{"formula": "TmHfN2", "sg": "Fd-3m", "xc": "DFT (r2SCAN)", "unit cell volume (64 atoms) [Å³]": 795.5, "volume per atom [Å³]": 12.43}
{"formula": "CuAl2-type FeSn2", "xc": "DFT (r2SCAN)", "remark": "not the ground state", "unit-cell volume (12 atoms) [Å³]": 232.7}
{"formula": "ordered Sn0.2Ge0.6Si0.2", "sg": "R3m", "xc": "DFT (PBE)", "unit cell volume (hexagonal axes, 30 atoms) [Å³]": 772.2}
{"formula": "SiSn", "sg": "P-6m2", "xc": "GFN1-xTB (tight binding)", "volume of the conventional unit cell [Å³]": 109.0, "number of formula units Z": 2, "volume per atom [Å³]": 27.25}